compound, space group, theory, mass fraction released as S in the first step [%]
Hf1 P1 S2, P-3m1, r²SCAN+rVV10, 11.7